{"compound": "CuFeAlO4", "space_group": "C2221", "method": "r2SCAN+U", "maximum spin moment within an atomic sphere [Bohr magnetons]": 3.97, "mean spin-splitting energy over the uppermost 1 eV of the occupied bands [eV]": 0.021, "avg. spin splitting (CBM to CBM + 1 eV) [eV]": 0.002}
{"compound": "Ti4BCl6", "space_group": "P-421m, tetragonal", "method": "r2SCAN+U", "magnetic moment per atom [Bohr magnetons per atom]": 0.00}